DFT results

- LaIrZn2 [R3m, No. 160]: r²SCAN L* (CIELAB colour) 81, CIELAB red-green coordinate a* 1, colour coordinate b* 6, C* 6
- HfZrZn [Fmmm, No. 69]: r²SCAN L* (CIELAB colour) 81, CIELAB red-green coordinate a* 2, colour coordinate b* 1, C* 2
- Sc3WC3 [Cmcm, No. 63]: r²SCAN L* (CIELAB colour) 69, CIELAB red-green coordinate a* 3, colour coordinate b* 6, C* 6
- ScZrFeRu [F-43m]: r²SCAN L* (CIELAB colour) 76, CIELAB red-green coordinate a* 3, colour coordinate b* 2, C* 4
- CaAg2Sn2 [I4/mmm]: r²SCAN L* (CIELAB colour) 72, CIELAB red-green coordinate a* -1, colour coordinate b* -5, C* 5
- Hf4AlSi4 [C2/m, No. 12]: r²SCAN L* (CIELAB colour) 76, CIELAB red-green coordinate a* 1, colour coordinate b* 2, C* 2
- Sr4Cu3Ag [Pmm2, No. 25]: r²SCAN L* (CIELAB colour) 83, CIELAB red-green coordinate a* -2, colour coordinate b* 11, C* 11
- ScPTe [Pmm2]: r2SCAN+rVV10 L* (CIELAB colour) 70, CIELAB red-green coordinate a* 0.00, colour coordinate b* -1, C* 1
- Sc2RhSi [Amm2, No. 38]: r²SCAN L* (CIELAB colour) 77, CIELAB red-green coordinate a* 1, colour coordinate b* 6, C* 6
- Ba2AgZn3Al4 [P-4m2, No. 115]: r²SCAN L* (CIELAB colour) 79, CIELAB red-green coordinate a* 0.00, colour coordinate b* 2, C* 2
- WPd4Pt4 [I4/mmm, No. 139]: r²SCAN L* (CIELAB colour) 87, CIELAB red-green coordinate a* 0.00, colour coordinate b* -1, C* 1
- FeCo2Ga4 [I4/mmm, No. 139]: r²SCAN L* (CIELAB colour) 75, colour coordinate b* 1